Computed values

With HSE06 hybrid DFT, we obtain for Ca2ScIn2GaO8 (P2_1/m, #11) a net magnetization of 0.00 μB per atom.
With r²SCAN+U+rVV10, we obtain for Rb2NaCrCl6 (Fm-3m, #225) a net magnetization of 0.00 μB per atom.
Calculations on thiospinel iron chromium sulfide with HSE06+D3 (remark: D3 may have made this false) yield a net magnetization of 0.29 μB per atom. In experiments on it, the saturation moment per atom is 0.214 μB (spinel).
With HSE06 hybrid DFT, we obtain for Gd2Ni2In (P4/mbm, #127) a net magnetization of 2.86 μB per atom.
With r²SCAN+rVV10, we obtain for RbVSe2 (Fddd, #70) a net magnetization of 0.00 μB per atom.
Calculations on Hf5VPd4 (Cmmm, #65) with DFT (PBEsol) yield a net magnetization of 0.12 μB per atom.
With r2SCAN meta-GGA, we obtain for Gd6NiTe2 (P-62m, #189) a net magnetization of 5.30 μB per atom.
With r²SCAN+U, we obtain for Sr6Ca2CoFe7O24 (Cmm2, #35) a net magnetization of 0.78 μB per atom.
Calculations on PbCdF6 (R-3) with r2SCAN meta-GGA yield a net magnetization of 0.00 μB per atom.
With r2SCAN meta-GGA, we obtain for Sr2LaCu3O6 (P4/mmm, #123) a net magnetization of 0.00 μB per atom.
With r2SCAN meta-GGA, we obtain for NiVO4 (P2/c) (at 6 GPa) a net magnetization of 0.17 μB per atom.
Calculations on BaYBi (I4/mmm, #139) with r²SCAN+rVV10 yield a net magnetization of 0.34 μB per atom.
With r2SCAN meta-GGA, we obtain for Co3Ge4 (C2/m, #12) a net magnetization of 0.00 μB per atom.
With HSE06 hybrid DFT, we obtain for Ba3SrCa2Mo2O12 (P-4m2, #115) a net magnetization of 0.00 μB per atom.
With HISS, we obtain for LiCo2GaO4 (I-42m, #121) (remark: not the ground state) a net magnetization of 0.75 μB per atom.
With r²SCAN+rVV10, we obtain for BiInO2 (R-3m) a net magnetization of 0.00 μB per atom.
Calculations on NaMoF6 (C2/m, #12) with r²SCAN+U yield a net magnetization of 0.12 μB per atom.
With r2SCAN meta-GGA, we obtain for Gd2Ni3Si5 (Ibam, #72) a net magnetization of 0.00 μB per atom.
With r²SCAN+U+rVV10, we obtain for RbBa2CrBr8 (P2/m, #10) a net magnetization of 0.00 μB per atom.
With r2SCAN meta-GGA, we obtain for Co6B (Cmcm, #63) a net magnetization of 1.38 μB per atom.
With r²SCAN+rVV10, we obtain for K3BaHf2W2O12 (P-4m2, #115) a net magnetization of 0.00 μB per atom.
Calculations on TiVO4 (Cm) with r²SCAN+U yield a net magnetization of 0.17 μB per atom.
With r²SCAN+U, we obtain for CaFeO3 (calcium ferrate(IV)) (P2_1/c, #14) a net magnetization of 0.80 μB per atom.
Calculations on Zn2Sn2AsP3 (C2) with HSE06 hybrid DFT yield a net magnetization of 0.00 μB per atom.
With r2SCAN meta-GGA, we obtain for KLiRu2O8 (C2/m, #12) a net magnetization of 0.17 μB per atom.
Calculations on MgSi2Se5 (C2/c, #15) with r²SCAN+rVV10 yield a net magnetization of 0.00 μB per atom.
With r²SCAN+U, we obtain for Na5LiCo2(CO3)2(PO4)2 (P1) a net magnetization of 0.00 μB per atom.
With DFT-LDA, we obtain for NiSbO2 (C222_1, #20) (spins ferromagnetic) a net magnetization of 0.26 μB per atom.
With r2SCAN meta-GGA, we obtain for Na2NiGa6Al20O41 (Cm, #8) a net magnetization of 0.00 μB per atom.
With r²SCAN+U, we obtain for Sr2FeMoO6 (strontium iron molybdate) (C2/m, #12) a net magnetization of 0.40 μB per atom. In the lab, Sr2FeMoO6 (tetragonal double perovskite, I4/m) shows a saturation moment per atom of 0.36 μB (reduced by Fe/Mo antisite defects).
Calculations on RaPuBr6 (R-3, #148) with r²SCAN+rVV10 yield a net magnetization of 0.50 μB per atom.
With r²SCAN+U, we obtain for CuWO4 (copper(II) tungstate) (P-1, #2) a net magnetization of 0.00 μB per atom.